Q: What does r2SCAN meta-GGA give for Cu₄Ti₃O₈ [P2/m, no. 10] (element: Li)?
A: The mean binding energy of lithium atoms in the host's interstices is 2.44 eV, the mean lithium intercalation potential is 2.44 V, the volume increase of the Li-filled structure relative to the unfilled host is -0.1 % and the decomposition energy after filling with lithium (negative if stable) is 84 meV per atom.